Simulation summary

| Formula | Symmetry | System | Method | Result | experiment |
|---|---|---|---|---|---|
| molybdenum oxide (MoO₃) | P31c | - | a learned potential, harmonic, on a structure that the potential relaxed and DFT didn't | ω_upper/ω_lower of the lowest phonon gap (MLIP, 1 if none) 1.63; E_ZP (ML potential) 77.8 meV/atom; MLIP vibrational entropy S_vib at 298 K 70.4 J/(mol K) | MoO3 (Pnma): standard entropy 18.68 cal/(mol K) (298 K) |
| manganese hafnium oxide (MnHf₁₅O₃₂) | P1 | - | a learned potential, harmonic, on a structure that the potential relaxed and DFT didn't | ω_upper/ω_lower of the lowest phonon gap (MLIP, 1 if none) 1; E_ZP (ML potential) 70.3 meV/atom; MLIP vibrational entropy S_vib at 298 K 878 J/(mol K) | - |
| Zr2Te | Pnma | element: Te | a learned potential, harmonic, on a structure that the potential relaxed and DFT didn't | ω_upper/ω_lower of the lowest phonon gap (MLIP, 1 if none) 1; E_ZP (ML potential) 28.1 meV/atom; MLIP vibrational entropy S_vib at 298 K 105.3 J/(mol K); centroid of the Te partial VDOS from a machine-learned force field (MLFF) 145 cm-1; MLIP-predicted per-axis RMS thermal displacement of Te atoms at 298 K 0.071 Å | - |
| SrP | P-62m | - | a learned potential, harmonic, on a structure that the potential relaxed and DFT didn't | ω_upper/ω_lower of the lowest phonon gap (MLIP, 1 if none) 1.37; E_ZP (ML potential) 32.9 meV/atom; MLIP vibrational entropy S_vib at 298 K 65.2 J/(mol K) | - |
| ordered In₀.₅Ga₀.₅AlO₃ | C2/c | - | a learned potential, harmonic, on a structure that the potential relaxed and DFT didn't | ω_upper/ω_lower of the lowest phonon gap (MLIP, 1 if none) 1.04; E_ZP (ML potential) 81.0 meV/atom; MLIP vibrational entropy S_vib at 298 K 79.5 J/(mol K) | - |
| BaPdAl2O5 | C2 | - | PET-MAD, harmonic, on a structure that the potential relaxed and DFT didn't | ω_upper/ω_lower of the lowest phonon gap (MLIP, 1 if none) 1.01; E_ZP (ML potential) 73.6 meV/atom; MLIP vibrational entropy S_vib at 298 K 182.7 J/(mol K) | - |
| SrCu4O3 | Cm | - | PET-MAD, harmonic, on a structure that the potential relaxed and DFT didn't | ω_upper/ω_lower of the lowest phonon gap (MLIP, 1 if none) 1.18; E_ZP (ML potential) 46.8 meV/atom; MLIP vibrational entropy S_vib at 298 K 239.2 J/(mol K) | - |
| calcium palladium oxide (Ca₂Pd₂O₅) | Pm | - | PET-MAD, harmonic, on a structure that the potential relaxed and DFT didn't | ω_upper/ω_lower of the lowest phonon gap (MLIP, 1 if none) 1; E_ZP (ML potential) 63.6 meV/atom; MLIP vibrational entropy S_vib at 298 K 168.3 J/(mol K) | - |
| MoCu₃ intermetallic | P3 | - | PET-MAD, harmonic, on a structure that the potential relaxed and DFT didn't | ω_upper/ω_lower of the lowest phonon gap (MLIP, 1 if none) 1.15; E_ZP (ML potential) 30.3 meV/atom; MLIP vibrational entropy S_vib at 298 K 132.4 J/(mol K) | - |
| BaSr3SnS5 | P1 | - | a learned potential, harmonic, on a structure that the potential relaxed and DFT didn't | ω_upper/ω_lower of the lowest phonon gap (MLIP, 1 if none) 1; E_ZP (ML potential) 28.2 meV/atom; MLIP vibrational entropy S_vib at 298 K 363 J/(mol K) | - |
| Be₃Zr₃Si₂B | P6̄2m | - | a learned potential, harmonic, on a structure that the potential relaxed and DFT didn't | ω_upper/ω_lower of the lowest phonon gap (MLIP, 1 if none) 1.23; E_ZP (ML potential) 70.3 meV/atom; MLIP vibrational entropy S_vib at 298 K 153.9 J/(mol K) | - |
| SrY2NiO5 | Pnma | - | PET-OMat, harmonic, on a structure that the potential relaxed and DFT didn't | ω_upper/ω_lower of the lowest phonon gap (MLIP, 1 if none) 1.01; E_ZP (ML potential) 52.5 meV/atom; MLIP vibrational entropy S_vib at 298 K 211.5 J/(mol K) | - |
| barium molybdenum silver phosphide (BaMoAgP₃) | Pm | - | PET-MAD, harmonic, on a structure that the potential relaxed and DFT didn't | ω_upper/ω_lower of the lowest phonon gap (MLIP, 1 if none) 1.04; E_ZP (ML potential) 37.6 meV/atom; MLIP vibrational entropy S_vib at 298 K 194.4 J/(mol K) | - |
| Ir3Pt2P2 | R-3m | - | PET-MAD, harmonic, on a structure that the potential relaxed and DFT didn't | ω_upper/ω_lower of the lowest phonon gap (MLIP, 1 if none) 1.47; E_ZP (ML potential) 35.9 meV/atom; MLIP vibrational entropy S_vib at 298 K 221.2 J/(mol K) | - |
| SrLaNiNbO6 | P21/m | - | a learned potential, harmonic, on a structure that the potential relaxed and DFT didn't | ω_upper/ω_lower of the lowest phonon gap (MLIP, 1 if none) 1.02; E_ZP (ML potential) 59.8 meV/atom; MLIP vibrational entropy S_vib at 298 K 216 J/(mol K) | - |
| magnesium silicide (MgSi₃) | P2₁/m | - | PET-MAD, harmonic, on a structure that the potential relaxed and DFT didn't | ω_upper/ω_lower of the lowest phonon gap (MLIP, 1 if none) 1; E_ZP (ML potential) 54.7 meV/atom; MLIP vibrational entropy S_vib at 298 K 84.4 J/(mol K) | - |